First-principles data

Compound, Symmetry, Case, Theory, Remark, Result
monoclinic In3AlSb3As, Cm, -, HSE06, -, calculated minimum direct energy gap 0.674 eV
m-zirconium dioxide, -, zirconium self-interstitial, r²SCAN with HSE06 band edges, further charges may be stable, donor level (0/1+) above Ev 4.36 eV; donor level (0/1+) below Ec 0.84 eV
monoclinic La2AgP2O, C2/m, electrons as charge carriers, r²SCAN+SOC, "The undoped crystal's own electrons and holes change the coefficient by 10 μV/K or more up to 10¹⁹ per cm³ at 600 K and up to 10²⁰ at 900 K, and the second set's often at heavier doping and lower temperature too. Those values, of which some even have their sign reversed, hang on the gap, and on giving electrons and holes the same relaxation time. r2SCAN usually makes a gap too narrow. HSE06 gives these bands a gap of 0.57 eV", peak τ-scaled power factor σS²/τ at room temperature 7.0 ×10¹⁰ W/(m K² s); peak τ-scaled power factor σS²/τ at 600 K 15 ×10¹⁰ W/(m K² s); peak τ-scaled power factor σS²/τ at 900 K 21 ×10¹⁰ W/(m K² s)
monoclinic SnSbSe3, P21/m, -, r²SCAN+rVV10, -, bulk resistivity times mean free path along the axis where the product is largest 31.2 ×10⁻¹⁶ Ω m²
monoclinic Ba2LaCo2TaO8, P2/m, -, r²SCAN+U, -, density ρ 7.26 g/cm3
tetragonal Sr2Pd4ZnGe3, P-4m2, -, r2SCAN, -, real part of the dielectric function at 633 nm -8.6; ε2 at 633 nm 11
rhombohedral BiCuP2Se6, R-3, electrons as charge carriers, HSE06+SOC, -, "Seebeck coefficient (1e+18 cm⁻³ doping, 600 K) -607 μV K⁻¹; Seebeck coefficient (1e+19 cm⁻³ doping, 600 K) -411 μV K⁻¹; Seebeck coefficient (1e+20 cm⁻³ doping, 600 K) -229 μV K⁻¹; Seebeck coefficient (1e+21 cm⁻³ doping, 600 K) -63 μV K⁻¹"
monoclinic Sr6GaN2, C2/m, -, r²SCAN+rVV10, -, formation energy from the elements -0.5 eV/atom
R-3m Ba3Nb2O8(0001) on Pmc21 InGaN2(100) [wurtzite (11-20)], -, -, r²SCAN+rVV10 with HSE06 band edges, -, valence band lineup (Ba3Nb2O8 measured from InGaN2) -2.44 eV; conduction band lineup (Ba3Nb2O8 measured from InGaN2) 2.15 eV
Zn0.267Mg0.733SiAs2, I-42d, chemically disordered alloy, r2SCAN, -, ΔH_mix 7.4 meV atom⁻¹; ΔH_mix/[x(1 − x)] 0.151 eV per shared site; density ρ 3.87 g/cm3; relative volume deviation from Vegard's law 0.1 %
orthorhombic Ba3NiSn4, Pmmn, -, r2SCAN, -, plasma energy 2.18 eV; Fermi velocity vF (rms) 3.09 ×10⁵ m/s; ρλ 35.3 ×10⁻¹⁶ Ω m²; smallest intraband plasma frequency 1.75 eV; largest principal value of ωp 2.56 eV; ρλ product along the best axis 25.4 ×10⁻¹⁶ Ω m²
monoclinic LiMn3Cl8, C2/m, -, r²SCAN+rVV10, -, "phonon mean-free-path at a normalised accumulated thermal conductivity of 0.5 at room temperature (Peierls–Boltzmann equation, r²SCAN) 16.9 nm; four-phonon scattering rate of heat-carrying phonons normalized to their total rate at room temperature (Boltzmann equation, r2SCAN functional) 8.3 %"
Al2O3–ScTi interface, -, -, r²SCAN with HSE06 band edges, a learned potential made the glass; doubtful, p-type barrier height 4.828 eV
tetragonal Y2Rh5Ge2Bi, P4/mbm, -, r2SCAN, -, reflectance (λ = 450 nm) 45 %; reflectance (λ = 550 nm) 48 %; reflectance (λ = 633 nm) 48 %; reflectance (λ = 650 nm) 49 %
orthorhombic magnesium heptaboride (MgB7), Imma, -, r2SCAN, -, "ratio of bulk to shear moduli (K/G) 0.98; longitudinal sound velocity 13.1 km s⁻¹; speed of sound (transverse waves) 8.59 km s⁻¹; mean sound speed 9.41 km s⁻¹; characteristic Debye temperature Θ 1408 K; κph,min 4.3 W m-1 K-1"
CuP2O6, C2/c, -, r2SCAN, -, formation energy from the elements -2.0 eV/atom
monoclinic Fe6O7F5, Pm, -, r²SCAN+U, -, elastic stiffness C11 163 GPa; elastic stiffness C12 110 GPa; elastic stiffness C13 116 GPa; elastic stiffness C22 329 GPa; elastic stiffness C23 114 GPa; elastic stiffness C33 180 GPa
orthorhombic calcium chloride, Pnnm, electrons as charge carriers, r²SCAN+SOC, -, peak thermoelectric power factor per relaxation time at room temperature for a thermopower magnitude of 100 μV/K or more 4.3 ×10¹⁰ W/(m K² s)
Gd2GeO4(CO3), P-1, -, r2SCAN, -, average Bader charge of Gd 2.26 e; average Bader charge of Ge 2.44 e; average Bader charge of C 2.38 e; average Bader charge of O -1.33 e
tetragonal La2CoAuN, P4/mmm, -, r2SCAN, -, bulk modulus B0 101 GPa
monoclinic CsNaZnS2, C2/c, -, r²SCAN+rVV10, -, electron band mass 0.29 mₑ
triclinic CaPuO2(SeO3)2, P-1, -, r2SCAN, -, Pu spin moment magnitude (with SOC) 1.52 μ_B; total ms (with SOC) 1.87 μB per formula unit
tetragonal Ag2Sn2Ge3P6, I-42m, temperature: 300, Boltzmann equation in r²SCAN+rVV10, without scattering by electrons, "r2SCAN BTE lattice thermal conductivity at room temperature, averaged over x, y and z 1.60 W m-1 K-1; lowest directional κL at room temperature (r2SCAN, phonon BTE) 1.54 W m-1 K-1; lattice thermal conductivity anisotropy ratio κ_max/κ_min at room temperature (BTE, r2SCAN) 1.10"
cubic Ag2AuIn, F-43m, -, r2SCAN, -, electronic density of states at the Fermi level N(EF) 0.26 per eV per atom